Simulation summary

| Formula | Symmetry | System | Functional | Remark | Result |
|---|---|---|---|---|---|
| rhombohedral boron suboxide | R-3m | -3% biaxial strain parallel to (0001) | revPBE | doubtful | hole mass (harmonic mean over directions) 0.562 m_e |
| tetragonal CaN8 | P4/mmm | - | DFT (r2SCAN) | - | highest vibration at Γ, without the longitudinal shift 2385 cm⁻¹; lowest optical vibration -35 cm⁻¹ |
| trigonal SrBePH | P3m1 | - | DFT (r2SCAN) | - | volume 15.3 Å³/atom |
| LaSF | P4/nmm | - | DFT-PBEsol | - | lowest optical phonon at the zone centre (negative if imaginary) 89.92 cm⁻¹; mean lattice thermal conductivity at 300 K 4.771 W/(m K); lattice thermal conductivity across the c axis at 300 K 4.864 W/(m K); lattice thermal conductivity along the c axis at 300 K 4.586 W/(m K); mean lattice thermal conductivity at 300 K with a single isotope of each element 4.776 W/(m K) |